Compound, Symmetry, Theory, Tc (μ* = 0.10) [K], Tc (μ* = 0.16) [K]
Ti7NbN8, Fm-3m, r²SCAN, 22, 15
IrO2, P42/mnm, r²SCAN, 0.00, 0.00
B2 YbZn, No. 221, r²SCAN, 0.00, 0.00
tetragonal NiGa2, No. 139, r²SCAN, 0.59, 0.00
MoP, Pnma, r²SCAN, 2.0, 0.44
U2Ti, P6/mmm, PBEsol + spin-orbit coupling, 2.1, 0.82
tetragonal ScPd6Sb, No. 123, r²SCAN, 0.16, 0.00
B2 MgAu, -, PBEsol + spin-orbit coupling, 0.43, 0.00